Meep, on r²SCAN run on Ta2Ni4Ir (C2/m, monoclinic) finished: wire-grid extinction ratio (ER) at λ = 365 nm = 41.2 dB, wire-grid polarizer transmittance at 365 nm = 65 %
PBEsol run on Ag2ZnSi2 (C2/m) finished: bulk elastic modulus = 96 GPa
r²SCAN+rVV10 run on Rh3Te8 (R-3, rhombohedral) finished: optical absorption per unit volume of a small spherical particle in water between 400 and 700 nm = 9.0 μm²/μm³, optical absorption per unit volume of a small spherical particle in water between 700 and 1350 nm = 3.0 μm²/μm³
r2SCAN run on Ti5Se8 (C2/m, monoclinic) finished: minimum titanium–selenium bond distance d_min = 2.50 angstrom
r2SCAN run on CaAgIn (Imm2) finished: imaginary part of the interband dielectric function at 3 eV = 6.6, imaginary part of the interband dielectric function at 5 eV = 5.0
r2SCAN run on Sc4InN3 (P63/mmc, hexagonal) finished: vib. free energy (50 K) = 60 meV per atom, vib. free energy (100 K) = 59 meV per atom, vib. free energy (200 K) = 50 meV per atom, vib. free energy (298 K) = 34 meV per atom, vib. free energy (600 K) = -55 meV per atom, vib. free energy (1000 K) = -228 meV per atom
r2SCAN run on Sc8OS3 (R-3m) finished: atomic volume = 19.4 A^3/atom
r²SCAN+rVV10 run on FeP2(010) on top of Si2N2O(110) finished: work of separation per unit area = 2.19 J m⁻², closest atomic contact across the interface = 1.67 angstrom, interface dipole Δ = 0.00 eV